Calculations on tetragonal Au$_2$CoMgB (P4/mmm) (keeping the MgCoCu$_2$B lattice) with DFT (PBEsol) yield a net moment of 0.11 μB/atom.
Calculations on orthorhombic CuSrF$_4$ (Cmc2$_1$) with r2SCAN+U yield a net moment of 0.00 μB/atom.
Calculations on orthorhombic Ga$_2$Sr$_2$O$_5$ (Pbca) with r2SCANh yield a net moment of 0.00 μB/atom.
Calculations on monoclinic C$_4$H$_6$NiO$_6$ (P2$_1$/c) with r2SCAN+U+rVV10 yield a net moment of 0.00 μB/atom.